First-principles data

Crystal & Symmetry & Case & Theory & Remark & Result & observed \\
\hline
CoFe$_{2}$Br$_{8}$ & C2/m & - & r2SCAN+U+rVV10 & - & magnetization M 0.00 μB/atom & - \\
SrTe$_{2}$ & I4/mcm & - & r2SCAN+rVV10 shifted to the HSE06 gap & - & long-wavelength limit of the optical refractive index n$_{∞}$ 2.85; optical permittivity ε$_{opt}$ 8.13; RI at 589 nm 3.64; birefringence in the long-wavelength limit 0.699; birefringence (λ = 589 nm) 1.433; energy at which direct absorption first reaches 1 per micrometre 2.09 eV & - \\
BeO & F-43m & - & PBEsol & - & static dielectric constant ε$_{0}$ 7.0 & BeO (P63mc): static permittivity 6.4 (298 K, at 10 GHz) \\
Ti2Fe3Si4 & Cmce & - & r²SCAN & - & ħω_p 2.47 eV; rms band velocity at the Fermi level 2.58 ×10⁵ m/s; ρλ 22.7 ×10⁻¹⁶ Ω m²; ω$_{p}$,min 1.69 eV; Drude plasma energy (maximum over directions) 2.90 eV; figure of merit ρλ along the optimal transport axis 17.2 ×10⁻¹⁶ Ω m² & - \\
Sr$_{2}$ZnPdO$_{5}$ & Cmc2$_{1}$ & La incorporated on the Sr sublattice (La$_\text{Sr}$), Wyckoff position 4a (0, 0.13, 0.37) & r2SCAN with HSE06 band edges & further charges may be stable & unpaired-spin count for q = +1 0.00; unpaired-spin count for q = 0 1 & - \\
ScGa2N3 & P3m1 & - & r²SCAN & - & heat of formation -1.13 eV atom⁻¹ & - \\
Sc$_{3}$Pt & Pnma & - & r²SCAN & - & Sc 3d partial density of states at the Fermi level per eV per Sc atom 1.13; Pt 5d partial density of states at the Fermi level per eV per Pt atom 0.14 & - \\
InSbO3 & P41 & - & r2SCAN+rVV10 & - & magnetization M 0.00 μB/atom & - \\
GdBiO2S & P3m1 & - & r²SCAN & - & distance between the nearest gadolinium and oxygen atoms 2.31 Å; distance between the nearest bismuth and oxygen atoms 2.34 Å; distance between the nearest gadolinium and sulfur atoms 2.90 Å & - \\
RuBiSe & P2$_{1}$/c & - & PBEsol & - & electron effective mass m* 0.40 m_0 & - \\
Li3Cr2PuS6 & C2/m & - & r²SCAN & - & magnetization M 0.92 μB/atom & - \\
YTiOsO₆ & P312 & - & HSE06 & without LO-TO splitting & maximum zone-center phonon frequency (no LO-TO splitting) 745 cm-1 & - \\
BaCu$_{4}$P$_{2}$ & R$\bar{3}$m & - & r2SCAN+SOC & - & N(E) within ~0.2 eV of E$_{F}$ 0.234 states/eV per atom & - \\
ZnMoO$_{4}$ & C2/c & - & r2SCAN+rVV10 & - & cell length a 6.373 Å; b-axis length 12.31 Å; unit cell dimension c 4.742 Å; ρ 5.340 g/cm3; ⟨d$_{NN}$⟩ 1.830 Å; angle β between the conventional lattice vectors a and c 131.1 ° & ZnMoO4 (P-1): density 4.34 g/cm³ \\
MgNi$_{6}$In$_{8}$ & R$\bar{3}$ & - & r²SCAN & - & average interband ε₂ between 800 and 2500 nm 18 & - \\
Cu$_{7}$ZnAl$_{4}$ & P$\bar{1}$ & - & r²SCAN & - & absorption cross section per unit volume of a small sphere in water from 400 to 700 nm 13 μm²/μm³; absorption cross section per unit volume of a small sphere in water from 700 to 1350 nm 4.9 μm²/μm³ & - \\